Computed values

Li2BaTcCl8 [P-1] by r2SCAN+rVV10 => conventional cell volume 297.4 Å³, number of formula units Z 1
orthorhombic GdMnGe$_2$O$_7$ [Cmme] by r2SCAN+U => unit-cell volume (44 atoms) 505.6 Å³